Computed values

We ran DFT (r2SCAN) on La2Ir2Al3 (C2/m) and found that its N(E_F) including spin-orbit coupling is 0.51 per eV per atom and its cohesion energy calculated with SO coupling is 5.32 eV per atom. We ran r²SCAN+rVV10 on Pt2S3 (R-3m) and found that its N(E_F) including spin-orbit coupling is 0.21 per eV per atom and its cohesion energy calculated with SO coupling is 4.46 eV per atom. We ran DFT (r2SCAN) on Zn2In2Sn (P2/m) and found that its N(E_F) including spin-orbit coupling is 0.38 per eV per atom. When ScAgAu2Al2 (P-3m1) is calculated with DFT (r2SCAN), the N(E_F) including spin-orbit coupling is 0.41 per eV per atom. When Ag4Ir6O19 (Imm2) is calculated with DFT (r2SCAN), the N(E_F) including spin-orbit coupling is 0.58 per eV per atom. We ran DFT (r2SCAN) on Hf5Ru6Al (Immm) and found that its N(E_F) including spin-orbit coupling is 0.19 per eV per atom and its cohesion energy calculated with SO coupling is 6.73 eV per atom. We ran DFT (r2SCAN) on RhPd3Sb2 (C2/m) and found that its N(E_F) including spin-orbit coupling is 0.60 per eV per atom. When Nb2VSb (Ama2) is calculated with DFT (r2SCAN), the N(E_F) including spin-orbit coupling is 0.39 per eV per atom. When CoRhTe4 (P2/m) is calculated with r²SCAN+rVV10, the N(E_F) including spin-orbit coupling is 0.47 per eV per atom. We ran DFT (r2SCAN) on Ti2Ir3Al (Cmmm) and found that its N(E_F) including spin-orbit coupling is 0.82 per eV per atom and its cohesion energy calculated with SO coupling is 6.27 eV per atom. We ran DFT (r2SCAN) on SrPd3Pt2 (P6/mmm) and found that its N(E_F) including spin-orbit coupling is 0.84 per eV per atom. When Pd2Cu2Ag2Au (C2/m) is calculated with DFT (r2SCAN), the N(E_F) including spin-orbit coupling is 0.28 per eV per atom. When Sc4NiPt2Zn (R-3m) is calculated with DFT (r2SCAN), the N(E_F) including spin-orbit coupling is 0.64 per eV per atom and the cohesion energy calculated with SO coupling is 4.94 eV per atom. We ran DFT (r2SCAN) on Y5Ru2Au (I4/mcm) and found that its N(E_F) including spin-orbit coupling is 0.74 per eV per atom. When CaAg2TeSe4 (Imma) is calculated with DFT (r2SCAN), the N(E_F) including spin-orbit coupling is 0.17 per eV per atom. When Hf4CuInC2 (P-6m2) is calculated with DFT (r2SCAN), the N(E_F) including spin-orbit coupling is 0.54 per eV per atom. When Ca2MgSn (Fm-3m) is calculated with DFT (r2SCAN), the N(E_F) including spin-orbit coupling is 0.36 per eV per atom. We ran DFT (r2SCAN) on Co3PdPt12 (P4/mmm) and found that its N(E_F) including spin-orbit coupling is 0.89 per eV per atom. We ran DFT (r2SCAN) on Ta4Nb3Rh (P4/mmm) and found that its N(E_F) including spin-orbit coupling is 1.02 per eV per atom and its cohesion energy calculated with SO coupling is 6.95 eV per atom. When Ti4SnBiN2 (P-6m2) is calculated with DFT (r2SCAN), the N(E_F) including spin-orbit coupling is 0.62 per eV per atom. We ran DFT (r2SCAN) on Sc2Mn2Sn2C (C2/m) and found that its N(E_F) including spin-orbit coupling is 0.38 per eV per atom. When WCrB (Pnma) is calculated with DFT (r2SCAN), the N(E_F) including spin-orbit coupling is 0.60 per eV per atom and the cohesion energy calculated with SO coupling is 6.04 eV per atom. When BaSr3Pt (Pmn21) is calculated with r²SCAN+rVV10, the N(E_F) including spin-orbit coupling is 0.59 per eV per atom. We ran DFT (r2SCAN) on Hf2Ni3AgAl2 (P3m1) and found that its N(E_F) including spin-orbit coupling is 0.26 per eV per atom. When Mn4AuGeN2 (P-6m2) is calculated with DFT (r2SCAN), the N(E_F) including spin-orbit coupling is 0.32 per eV per atom. We ran DFT (r2SCAN) on Sr6Pd2Au (P-31m) and found that its N(E_F) including spin-orbit coupling is 0.57 per eV per atom. We ran DFT (r2SCAN) on HfPt8Cu2 (C2/m) and found that its N(E_F) including spin-orbit coupling is 0.68 per eV per atom and its cohesion energy calculated with SO coupling is 5.44 eV per atom. When IrCuB (Fdd2) is calculated with DFT (r2SCAN), the N(E_F) including spin-orbit coupling is 0.17 per eV per atom and the cohesion energy calculated with SO coupling is 5.69 eV per atom. We ran DFT (r2SCAN) on ReGaGe (I4mm) and found that its N(E_F) including spin-orbit coupling is 0.006 per eV per atom. We ran r²SCAN+rVV10 on CrTeSe (C2/m) and found that its N(E_F) including spin-orbit coupling is 0.48 per eV per atom. We ran DFT (r2SCAN) on Y4SnCSb (Cmcm) and found that its N(E_F) including spin-orbit coupling is 0.58 per eV per atom. We ran DFT (r2SCAN) on Fe3AuAl4 (P4/mmm) and found that its N(E_F) including spin-orbit coupling is 0.60 per eV per atom.